1. In$_{3}$P$_{2}$Sb [P3m1, trigonal], fixed In$_{3}$P$_{2}$As cell: B3PW91 computed E$_{g}$^dir 0.532 eV
2. Ba$_{4}$SrCaN$_{2}$Bi$_{2}$ [Cmmm, orthorhombic]: HSE12 computed E$_{g}$^dir 0.459 eV
3. Sr2NF [R-3m], on the lattice of Ba2NF: DD-r2SCANH computed E$_{g}$^dir 2.708 eV
4. ScCa$_{3}$NSb$_{2}$ [Immm, orthorhombic], +0.5% [010] uniaxial strain: HSE06 computed E$_{g}$^dir 0.769 eV, strain energy per atom 0.049 meV per atom, uniaxial normal stress (compression negative) 0.632 GPa
5. ordered Ga$_{0.4}$Al$_{0.6}$Sb [R3m, rhombohedral]: rev-vdW-DF2 computed E$_{g}$^dir 0.446 eV
6. C$_{6}$H$_{8}$N$_{3}$O$_{5}$Re [P$\bar{1}$, triclinic]: DD-RSH-CAM computed E$_{g}$^dir 6.074 eV
7. Pb4CdTe5 [I4/mmm]: BLYP computed E$_{g}$^dir 0.686 eV
8. ordered Mg$_{0.75}$Cd$_{0.25}$O [Pmm2, orthorhombic]: DD-RSH-CAM computed E$_{g}$^dir 5.173 eV
9. TiHfS$_{2}$Se$_{2}$ [Cm, monoclinic]: HSE06 computed E$_{g}$^dir 0.736 eV
10. CsRb3AuICl2 [Pm]: HSE06 computed E$_{g}$^dir 3.755 eV
11. ordered ZnS$_{0.25}$Se$_{0.25}$Te$_{0.5}$ [Cm, #8]: HSEsol computed E$_{g}$^dir 1.327 eV
12. C$_{12}$H$_{12}$N$_{2}$Te$_{2}$ [P$\bar{1}$, triclinic]: HSE06+D3(BJ) (remark: doubtful: the cell may not be fully relaxed) computed E$_{g}$^dir 2.123 eV, m$_{h}$* (harmonic average over directions) 1.284 m_0